Simulation summary

## hexagonal CaZnOSe (space group P63mc), at 300 K
r²SCAN results
lattice thermal conductivity: 5.3 W/(m K)
isotopically pure lattice thermal conductivity: 5.4 W/(m K)
lattice thermal conductivity in 100 nm grains: 3.7 W/(m K)
lattice thermal diffusivity: 2.7 mm²/s
isochoric heat capacity: 1.98 MJ/(m³ K)
heat capacity weighted anharmonic linewidth percent of frequency: 1.7

## cubic cadmium selenide (space group Fm-3m), +1% biaxial strain in the (001) plane
AM05 results
theoretical band gap: 0.00 eV
measured: unstrained CdSe (phase not stated): band gap 1.7 eV (bulk macrocrystals)

## cubic Zn4As2P (space group Fd-3m)
r²SCAN results
absorption of a small sphere in water (400 to 700 nm): 9.3 μm²/μm³
absorption of a small sphere in water (700 to 1350 nm): 9.1 μm²/μm³

## orthorhombic WPd3 (space group Fmmm)
PBEsol+DMFT results
largest lasting moment of a d shell in the paramagnet: 0.022 μB
largest instantaneous moment of a d shell: 0.794 μB
mass enhancement of the quasiparticles: 1.016

## Ca2MgF6 (space group I4/mmm)
WC results
volume: 12.3 Å³ per atom

## cubic MoPt3 (space group Pm-3m)
r²SCAN results
shear modulus: 110 GPa
Young's modulus: 291 GPa

## orthorhombic EuMg3Ge3 (space group Cmcm)
r²SCAN results
resistivity times mean free path along worst axis: 357 ×10⁻¹⁶ Ω m²

## cubic Sc2GeSe4 (space group Fd-3m)
r²SCAN+rVV10 results
distance to the next valence band: 0.00 eV

## rhombohedral lanthanum yttrium oxide (space group R-3)
HSE06 results
theoretical band gap: 5.02 eV

## triclinic YPdF5 (space group P-1)
r²SCAN results
electron Frohlich coupling: 8.92
mean longitudinal polar phonon: 41 meV

## orthorhombic Mg3MoN4 (space group Pmn21), Mo 3d5/2
HSE06 results
binding energy from the valence band top: 227.52 eV

## triclinic La4Ti5Te3O24 (space group P1)
r²SCAN + SOC results
valence spin splitting: 1 meV
conduction spin splitting: 2 meV

## cubic ScCu4Ga (space group F-43m)
r²SCAN results
reflectance (450 nm): 62 %
reflectance (550 nm): 69 %
reflectance (633 nm): 76 %
reflectance (650 nm): 75 %

## Sc3Cu2Al (space group P4/mmm)
r²SCAN-L results
energy of formation: -0.35 eV per atom

## orthorhombic CsRbLi2Zn2O4 (space group C222), -2% uniaxial strain along [001]
r²SCAN results
lattice constant a: 5.010 Å
lattice constant b: 11.81 Å
lattice constant c: 4.890 Å
density: 4.903 g/cm³
mean distance to the nearest neighbour: 2.221 Å
shortest distance from Cs to its first shell of neighbours: 3.169 Å

## monoclinic platinum dinitrate (space group P21/c)
r²SCAN+rVV10 results
vibrational free energy (50 K): 106 meV/atom
vibrational free energy (100 K): 105 meV/atom
vibrational free energy (200 K): 96 meV/atom
vibrational free energy (298 K): 81 meV/atom
vibrational free energy (600 K): 7 meV/atom
vibrational free energy (1000 K): -140 meV/atom

## cubic Nb6PtSn (space group Pm-3)
r²SCAN results
permittivity at 633 nm (ε1): -6.8
permittivity at 633 nm (ε2): 35

## Ba2IrZnN (space group P4/mmm)
HSE06 results
energy of formation: -0.40 eV per atom

## Y2W2O9 (space group P21/c)
r²SCAN results
mean Bader basin volume (Y): 12.3 Å³
mean Bader basin volume (W): 8.8 Å³
mean Bader basin volume (O): 12.8 Å³

## monoclinic LiAc2IrO6 (space group P21/c)
r²SCAN results
resistivity times mean free path along worst axis: 443 ×10⁻¹⁶ Ω m²
spin polarisation of current: -100 %

## Fm-3m ZrO2(111) on P-3m1 SrMg2N2(0001)
r²SCAN+rVV10 with HSE06 band edges results
valence offset (film less substrate): -2.89 eV
conduction offset (film less substrate): -0.84 eV

## orthorhombic Cu3TaSe2S2 (space group Cmm2)
HSE06 results
theoretical least direct gap: 3.14 eV

## C4H5FO2 (space group P21/c)
r²SCAN+rVV10 results
field gradient Vzz (F): 23.8 ×10²¹ V/m²
field gradient's asymmetry (F): 0.36

## CoB(001) deposited on La2Si2O7(001)
r²SCAN+rVV10 results
shortest distance across: 1.42 Å
interface dipole: 0.59 eV